Calculated properties

PBE0, of the electrons alone, at long wavelengths predicts that Sr2Br3F13 (P-1, triclinic) has an optical birefringence of 0.093 and a refraction index of 1.445.